PET-OMat-S (machine-learned potential) predicts that orthorhombic Si7Ge3Sn4 in #44 has a unit cell volume of 704.3 Å³ and a number of formula units Z of 2.
DFT-PBEsol predicts that ZrVP in Pnma has a conventional cell volume of 178.7 Å³ and a number of atoms in the cell of 12.
DFT-r2SCAN predicts that tetragonal VAu in #123 has a volume of the conventional unit cell of 31.96 Å³ and a number of formula units Z of 1.
SevenNet-0 (machine-learned potential) gives orthorhombic Pt4ZnCd2Al in #42 a unit-cell volume of 521.2 Å³ and a number of formula units Z of 4.
r2SCAN+D4 gives Tl2Te in C2/c a unit cell volume of 4477 Å³ and a number of atoms in the cell of 132.
DFT-PBE gives orthorhombic AuBiNb2O6 in #25 a conventional cell volume of 139.8 Å³ and a number of formula units Z of 1.
DFT-PBE predicts that trigonal MgSiN2 in #156 has a conventional cell volume (4 atoms) of 44.35 Å³.
DFT-r2SCAN gives triclinic PtAl7F24 in #2 a unit cell volume of 377.3 Å³ and a number of formula units Z of 1.
DFT-PBEsol gives bcc Fe in #229 a unit cell volume of 21.74 Å³ and a number of atoms in the cell of 2.
DFT-PBEsol predicts that NbMoRuC in P-6m2 has a cell volume of 104.5 Å³ and a number of formula units Z of 2.
DFT-PBEsol predicts that monoclinic Ge2Sb2Te5 in #8 has a unit cell volume of 537.4 Å³ and a number of atoms in the cell of 18.
r2SCAN+D4 predicts that rhombohedral CdSb2Br2 in #166 has a cell volume (hexagonal axes) of 492.9 Å³ and a number of atoms in the cell of 15.